Crystal	Space group	Functional	Result
In2SiGeO7	Cm	MACE-MPA-0 (machine-learned potential)	unit-cell volume 284.9 Å³; number of atoms in the cell 22
3C-elemental silver	-	CHGNet 0.3.0 (machine-learned potential)	conventional cell volume (4 atoms) 71.94 Å³; volume per atom 17.99 Å³
Au2AgTeSe3I	Cm	DFT (PBEsol)	cell volume 430.6 Å³; number of formula units Z 2
MoTeSe	P-3m1	r²SCAN+rVV10	unit-cell volume 138.5 Å³; number of formula units Z 2; volume per atom 23.09 Å³
Mg4Cd3Se5Te2	R3m	DFT (PBEsol)	unit cell volume (hexagonal axes) 951.4 Å³; number of atoms in the cell 42
baddeleyite (zirconium oxide)	-	PET-OMat-S (machine-learned potential)	unit cell volume 144.5 Å³; number of formula units Z 4; volume per atom 12.04 Å³
Ag3AuSc4	P4/mmm	DFT-LDA	cell volume (8 atoms) 148.3 Å³
SnPd	P6_3/mmc	r2SCAN meta-GGA	cell volume 80.44 Å³; number of atoms in the cell 4
Al7Sr6O16F	I-42d	r2SCAN meta-GGA	volume of the unit cell 1867 Å³; number of formula units Z 4; volume per atom 15.56 Å³
Ni4MnCa	F-43m	r2SCAN meta-GGA	cell volume V (Z = 4) 326.4 Å³
Ni5Mn3	Im-3m	PET-OMat-S (machine-learned potential)	unit cell volume 189.3 Å³; number of atoms in the cell 16
ReWSe4	P-6m2	PBE+D3(BJ)	cell volume 116.7 Å³; number of formula units Z 1
CdPt2W	P4/mmm	HSE06 hybrid DFT	cell volume (Z = 1) 64.33 Å³; volume per atom 16.08 Å³
AuInTe2	P1	r2SCAN meta-GGA	volume of the unit cell (8 atoms) 260.7 Å³
stannic oxide	P3_221	SevenNet-l3i5 (machine-learned potential)	volume of the conventional unit cell 162.1 Å³; number of formula units Z 3; volume per atom 18.02 Å³
AgMnSc2C	P4/mmm	revTPSS	volume of the conventional unit cell 79.42 Å³; number of atoms in the cell 5; volume per atom 15.88 Å³